Simulation summary

| Compound | Space group | Theory | Remark | Result |
|---|---|---|---|---|
| Ba₅Si₈O₂₁ | C2/c | PBE0 | - | net magnetic moment per f.u. 0.00 Bohr magnetons |
| LiFeSe₂ | P6₃mc | r2SCAN meta-GGA | another spin order may be lower | net magnetic moment 1.01 μB/formula unit |
| Gd₃Ga₅O₁₂ garnet | - | PBE+D3 | in its own antiferromagnetic order | total spin moment 0.00 μB/formula unit |
| LaCo3B4O12 | C2 | PBE+U | another spin order may be lower | net magnetic moment 4.0 μB per formula unit |
| orthorhombic copper germanate | - | r²SCAN+U+rVV10 | - | net magnetic moment 0.00 μB per formula unit |
| SrCuN | Pmmm | r2SCAN meta-GGA | - | total spin moment 0.00 μB/formula unit |
| Eu₂Pt₆Si | C2/m | HSE06 hybrid DFT | another spin order may be lower | magnetic moment 13.86 μB/formula unit |
| Ba₂ZnSi₂O₇ | C2/c | r2SCAN meta-GGA | - | magnetic moment 0.00 μB/formula unit |
| NaMgAs | Pnma | HSE06 hybrid DFT | - | total magnetic moment 0.00 μB/formula unit |
| LiAgGa2Se4 | I-4 | r²SCAN+rVV10 | - | total magnetic moment per formula unit 0.00 μB |
| Ac₂SiSe | I4₁/amd | r2SCAN meta-GGA | - | magnetic moment 0.00 μB per formula unit |
| CrCoP2 | Pmn21 | r2SCAN meta-GGA | - | total spin moment 2.19 μB per formula unit |